Calculated properties

Within PBEsol, SnAu2Na2 in #166 is found to have a net magnetic moment of 0.00 μB/formula unit.

MnPdLaGe2 in #119 was studied in r2SCAN+rVV10, where its magnetic moment per formula unit equals 4.14 μB.